Compound & Space group & Theory & Result \\
\hline
PtTe₂ & P-3m1, trigonal & GGA-PBEsol & unit cell volume (3 atoms) 72.27 Å³ \\
HgAlO₂ & R-3m, rhombohedral & r²SCAN & unit cell volume (hexagonal axes) 139.5 Å³; number of formula units Z 3 \\
Cu2H & C2/m & GGA-PBE & unit cell volume (6 atoms) 53.19 Å³ \\
Zr2AlN3 & Immm & r²SCAN & unit cell volume (Z = 2) 131.9 Å³; volume per atom 10.99 Å³ \\
InAl5 & C2/m & GGA-PBEsol & unit cell volume (12 atoms) 212.5 Å³; volume per atom 17.71 Å³ \\
VGeO₄ & Cmmm, orthorhombic & MACE-MPA-0 (machine-learned potential) & unit cell volume (Z = 2) 121.0 Å³; volume per atom 10.08 Å³ \\
Cs₃CuO₃ & P2₁/c, monoclinic & r²SCAN+U & unit cell volume 633.6 Å³; number of atoms in the cell 28 \\
In₃Pb & Pm-3m, cubic & r²SCAN+rVV10 & unit cell volume 108.2 Å³; number of atoms in the cell 4; volume per atom 27.06 Å³ \\
Fe₄Si₅O₅(PO₄)(P₂O₇)₅ & P1, triclinic & r²SCAN+U & unit cell volume (Z = 1) 791.7 Å³ \\
Nb₂PdBe₃ & P6₃/mmc, hexagonal & r²SCAN & unit cell volume (12 atoms) 150.8 Å³ \\
TlAlF₄ & P4/mmm, tetragonal & GGA-PBEsol & unit cell volume 84.76 Å³; number of formula units Z 1; volume per atom 14.13 Å³ \\
TiWAl2 & P4/mmm & PET-MAD-S 1.6 (machine-learned potential) & unit cell volume 62.30 Å³; number of atoms in the cell 4 \\
Ti₂Si₂MoC₅ & R3m, rhombohedral & GGA-PBE & unit cell volume (hexagonal axes) 361.1 Å³; number of atoms in the cell 30 \\
LiGe₂VO₆ & C2/c, monoclinic & r²SCAN+U+rVV10 & unit cell volume (40 atoms) 424.8 Å³ \\
Ti₂TaO₂N & P3₁21, trigonal & r²SCAN & unit cell volume 190.6 Å³; number of atoms in the cell 18 \\
C₂H₆KN₄O₄P & Fdd2, orthorhombic & r²SCAN+rVV10 & unit cell volume (144 atoms) 1405 Å³; volume per atom 9.760 Å³ \\
CdSb₂ & P2₁/c, monoclinic & r²SCAN+rVV10 & unit cell volume 844.8 Å³; number of formula units Z 8 \\
Ca₂ZnSn & Fm-3m, cubic & r²SCAN+SOC & unit cell volume 427.2 Å³; number of formula units Z 4; volume per atom 26.70 Å³ \\
Ni₄CuAl₅ & P4/mmm, tetragonal & r²SCAN & unit cell volume (Z = 1) 119.4 Å³ \\
Sr₂Sn & Pnma, orthorhombic & GGA-PBE & unit cell volume (Z = 4) 463.7 Å³ \\
Rb2SiF6 & Fm-3m & r²SCAN+rVV10 & unit cell volume 570.6 Å³; number of formula units Z 4 \\
SiO2 & R-3 & r²SCAN & unit cell volume (hexagonal axes, 54 atoms) 965.5 Å³ \\
NaMgP & P4/nmm, tetragonal & r²SCAN & unit cell volume 127.7 Å³; number of atoms in the cell 6 \\
Hg₅Se₄Te & R3m, rhombohedral & PET-OMat-S (machine-learned potential) & unit cell volume (hexagonal axes) 961.1 Å³; number of atoms in the cell 30 \\